Calculated properties

crystal; space group; case; functional; average phonon linewidth-to-frequency ratio at room temperature from the Boltzmann transport equation with HSE06 [%]; fractional contribution of the wave-like channel to κph at room temperature (BTE, HSE06 force constants) [%]
NaCa₃RuO₆; R-3c; temperature: 300; Boltzmann equation in the hybrid HSE06; 2.30; 12.00